First-principles data

cubic CdIn₂S₄ (cadmium indium sulfide) (Fd-3m, #227) by r2SCAN meta-GGA => unit cell volume 1301 Å³, number of formula units Z 8
monoclinic Cu₂HfS₃ (P2₁/m, #11) by SevenNet-l3i5 (machine-learned potential) => unit-cell volume 228.5 Å³, number of atoms in the cell 12, volume per atom 19.04 Å³
cubic Zn₂GaSi (Fm-3m, #225) by DFT (PBEsol) => volume of the unit cell (Z = 4) 254.4 Å³
HgSc4As4Se (R3m) by DFT-LDA => cell volume V (hexagonal axes, 30 atoms) 810.4 Å³
orthorhombic K₂BiMoO₄(PO₄) (Ibca, #73) by r2SCAN meta-GGA => volume of the conventional unit cell (104 atoms) 1736 Å³
tetragonal Y₂NiSiS₆ (P4/mmm, #123) by DFT (PBEsol) => conventional cell volume (Z = 1) 179.2 Å³
orthorhombic In₂Ga₃As₅ (Imm2, #44) by r2SCAN meta-GGA => volume of the conventional unit cell 498.8 Å³, number of atoms in the cell 20
In2AlAsSb2 (Imm2) by DFT (PBEsol) => volume of the unit cell (Z = 2) 364.8 Å³
triclinic Mo₂O₂I₇Cl (P1, #1) by r²SCAN+rVV10 => unit cell volume (12 atoms) 357.2 Å³
orthorhombic Ag₃Ni₂F₇ (Amm2, #38) by r²SCAN+U => unit-cell volume (Z = 2) 311.8 Å³, volume per atom 12.99 Å³
cubic V₆PtIn (Pm-3, #200) by r2SCAN meta-GGA => cell volume V 116.7 Å³, number of atoms in the cell 8
monoclinic Cs₂TlInBr₄ (P2/m, #10) by HSE06 hybrid DFT => unit cell volume 348.7 Å³, number of formula units Z 1, volume per atom 43.58 Å³
hexagonal BeTe (beryllium telluride) (P6₃mc, #186) by r²SCAN+rVV10 => unit cell volume (12 atoms) 268.7 Å³
cubic MgCdGe (F-43m, #216) by DFT-LDA => volume of the unit cell (Z = 4) 251.6 Å³, volume per atom 20.97 Å³
InGaPSb (P3m1) by DFT (PBEsol) => cell volume 214.9 Å³, number of atoms in the cell 8
trigonal LiCeCuP₂ (P3m1, #156) by r2SCAN meta-GGA => cell volume (5 atoms) 90.70 Å³
Sn2GeS6 (R-3) by r²SCAN+rVV10 => volume of the unit cell (hexagonal axes) 591.6 Å³, number of formula units Z 3
orthorhombic Al₃PSb₂ (Imm2, #44) by r²SCAN+D3(BJ) => unit-cell volume (Z = 2) 309.6 Å³
BaSr2SnS4 (Imma) by r²SCAN+rVV10 => unit cell volume 897.0 Å³, number of atoms in the cell 32
cubic Sc₂Rh₆B (Fm-3m, #225) by r2SCAN meta-GGA => unit-cell volume 505.2 Å³, number of formula units Z 4
orthorhombic Sn₂SiGe (Imm2, #44) by GFN1-xTB (tight binding) => volume of the conventional unit cell 444.8 Å³, number of formula units Z 4
tetragonal Na₃ReO₄ (I-42m, #121) by r2SCAN meta-GGA => unit cell volume (16 atoms) 223.9 Å³, volume per atom 13.99 Å³
monoclinic Mn₄FeSb₅ (C2/c, #15) by r2SCAN meta-GGA => unit cell volume (Z = 4) 841.6 Å³, volume per atom 21.04 Å³
hexagonal SnGe (P6₃/mmc, #194) by DFT-LDA => volume of the unit cell (4 atoms) 92.34 Å³
Ba3HfTi2O9 (P4mm) by DFT (PBE) => cell volume V (15 atoms) 206.8 Å³, volume per atom 13.79 Å³
cubic Rb₂AgCuF₆ (Fm-3m, #225) by r²SCAN+U => volume of the conventional unit cell 607.2 Å³, number of formula units Z 4, volume per atom 15.18 Å³
rhombohedral BaMgPdAl (R3m, #160) by DFT (PBEsol) => cell volume V (hexagonal axes) 315.8 Å³, number of formula units Z 3
orthorhombic Ta₆Ag₃Au (Amm2, #38) by EAM (force field) (remark: doubtful: it relaxed to a cell whose proportions differ from the given one's by over 8%) => unit cell volume (Z = 2) 365.0 Å³
tetragonal Pb₂HfNbO₆ (I4mm, #107) by SevenNet-0 (machine-learned potential) => unit cell volume (Z = 2) 284.7 Å³
tetragonal Ti₃B₂ (P4/mbm, #127) by r²SCAN+SOC => cell volume V (Z = 2) 117.4 Å³, volume per atom 11.74 Å³
W2NbMo (P-1) by r2SCAN meta-GGA => volume of the conventional unit cell 130.1 Å³, number of atoms in the cell 8, volume per atom 16.26 Å³
trigonal AcScTeO₆ (P312, #149) by revTPSS => unit-cell volume (9 atoms) 134.1 Å³, volume per atom 14.90 Å³